We ran r2SCAN+rVV10 on LiZr2RhIrCuSn2 (R3m) (temperature: 300) and found that its c-axis κ_lat at room temperature from first-principles Boltzmann transport (r²SCAN) is 1.23 W m⁻¹ K⁻¹. We ran r2SCAN+rVV10 on WSi2As2P2 (R3m) (temperature: 300) and found that its c-axis κ_lat at room temperature from first-principles Boltzmann transport (r²SCAN) is 5.38 W m⁻¹ K⁻¹.